Computed values

Ti3Ir3GeSi2 [P-62m]; PBE; cell volume V (Z = 1): 135.3 Å³
Ga4TeSe2S [No. 8]; rev-vdW-DF2; cell volume V: 386.4 Å³; number of formula units Z: 2